{"formula": "Sc3YAl2N6", "sg": "P-3m1, no. 164", "xc": "vdW-DF2", "cell volume V (Z = 1) [Å³]": 137.9}
{"formula": "ZrWSe2Te2", "sg": "P3m1", "xc": "PBE+D3(BJ)", "cell volume V (6 atoms) [Å³]": 143.3, "volume per atom [Å³]": 23.88}
{"formula": "Ag3(AsO4)2", "sg": "P1, no. 1", "xc": "r2SCAN", "cell volume V [Å³]": 202.7, "number of formula units Z": 1}
{"formula": "Sr2CaS3", "sg": "P-3m1, no. 164", "xc": "PBEsol", "cell volume V (Z = 1) [Å³]": 151.4}
{"formula": "In4GaB2N7", "sg": "Imm2, no. 44", "xc": "MACE-MPA-0 (machine-learned potential)", "cell volume V [Å³]": 331.4, "number of atoms in the cell": 28}
{"formula": "Pd5Mn2Sb", "sg": "I4/mmm, no. 139", "xc": "SevenNet-0 (machine-learned potential)", "cell volume V (16 atoms) [Å³]": 246.7, "volume per atom [Å³]": 15.42}
{"formula": "Pt4GeSi", "sg": "P-6m2", "xc": "PBE", "cell volume V (6 atoms) [Å³]": 93.63}
{"formula": "Cu6TaNbS8", "sg": "P-42m", "xc": "PET-OMAD-S (machine-learned potential)", "cell volume V [Å³]": 320.0, "number of atoms in the cell": 16}
{"formula": "LaVO4", "sg": "I41/a, no. 88", "xc": "optPBE-vdW", "cell volume V [Å³]": 330.6, "number of formula units Z": 4}
{"formula": "Pd3Al", "sg": "I4/mmm, no. 139", "xc": "PBEsol", "cell volume V [Å³]": 114.6, "number of atoms in the cell": 8, "volume per atom [Å³]": 14.32}
{"formula": "RuRhAl2", "sg": "Fm-3m, no. 225", "xc": "r²SCAN+rVV10", "cell volume V (Z = 4) [Å³]": 209.5}
{"formula": "RuPdGa2", "sg": "Fm-3m", "xc": "MACE-MPA-0 (machine-learned potential)", "cell volume V (16 atoms) [Å³]": 225.8, "volume per atom [Å³]": 14.12}
{"formula": "Fe2F7", "sg": "Imma, no. 74", "xc": "r²SCAN+U", "cell volume V [Å³]": 494.3, "number of atoms in the cell": 36}
{"formula": "Ni2TlS2", "sg": "I4/mmm, no. 139", "xc": "PBEsol", "cell volume V (Z = 2) [Å³]": 173.3, "volume per atom [Å³]": 17.33}
{"formula": "ZrI2", "sg": "P63/mmc, no. 194", "xc": "rev-vdW-DF2", "cell volume V (Z = 2) [Å³]": 182.9}
{"formula": "ZrPtSi", "sg": "Pnma, no. 62", "xc": "PET-OMAD-S (machine-learned potential)", "cell volume V [Å³]": 192.6, "number of atoms in the cell": 12, "volume per atom [Å³]": 16.05}
{"formula": "TiWCo4", "sg": "F-43m, no. 216", "xc": "MACE-MPA-0 (machine-learned potential)", "cell volume V [Å³]": 293.2, "number of atoms in the cell": 24, "volume per atom [Å³]": 12.22}
{"formula": "Li3AgGe2O6", "sg": "P21, no. 4", "xc": "r2SCAN", "cell volume V [Å³]": 285.6, "number of atoms in the cell": 24, "volume per atom [Å³]": 11.90}
{"formula": "SrHgS2O8", "sg": "R-3, no. 148", "xc": "SevenNet-l3i5 (machine-learned potential)", "cell volume V (hexagonal axes) [Å³]": 486.7, "number of atoms in the cell": 36, "volume per atom [Å³]": 13.52}
{"formula": "scheelite ScVO4", "xc": "PBEsol", "cell volume V [Å³]": 247.0, "number of atoms in the cell": 24}
{"formula": "Rb2KFeF5", "sg": "P-421m, no. 113", "xc": "r²SCAN+U", "cell volume V [Å³]": 1313, "number of atoms in the cell": 72, "volume per atom [Å³]": 18.23}
{"formula": "FeCo3B4", "sg": "Pm, no. 6", "xc": "PET-OMat-S (machine-learned potential)", "cell volume V (8 atoms) [Å³]": 62.68, "volume per atom [Å³]": 7.835}
{"formula": "AlCu", "sg": "P4/mmm, no. 123", "xc": "EAM (force field)", "remark": "doubtful: it relaxed to a cell whose proportions differ from the given one's by over 8%", "cell volume V [Å³]": 25.24, "number of formula units Z": 1}
{"formula": "InGa2Al3As4Sb2", "sg": "Cm, no. 8", "xc": "PET-OMat-S (machine-learned potential)", "cell volume V [Å³]": 640.2, "number of formula units Z": 2}
{"formula": "ScTiRe4", "sg": "F-43m, no. 216", "xc": "optB88-vdW", "cell volume V [Å³]": 404.2, "number of formula units Z": 4}
{"formula": "Ca2Ag5Ga2", "sg": "P4/mmm, no. 123", "xc": "r2SCAN", "cell volume V [Å³]": 184.5, "number of atoms in the cell": 9}
{"formula": "BaSr2Te3", "sg": "C2/c", "xc": "r2SCAN", "cell volume V (24 atoms) [Å³]": 955.9}
{"formula": "Ni6GeSi", "sg": "P4/mmm", "xc": "r2SCAN", "cell volume V [Å³]": 85.68, "number of atoms in the cell": 8}
{"formula": "TaTiC", "sg": "P31m, no. 157", "xc": "PBEsol", "cell volume V [Å³]": 118.2, "number of formula units Z": 3}
{"formula": "ordered K2.5Na0.5Sb", "sg": "P3m1, no. 156", "xc": "PBEsol", "cell volume V [Å³]": 317.5, "number of atoms in the cell": 8}
{"formula": "NbRh2", "sg": "Cmmm, no. 65", "xc": "r2SCAN", "cell volume V [Å³]": 179.0, "number of formula units Z": 4}
{"formula": "PtAuBi2", "sg": "P-3m1", "xc": "PET-OMat-S (machine-learned potential)", "cell volume V [Å³]": 100.6, "number of atoms in the cell": 4}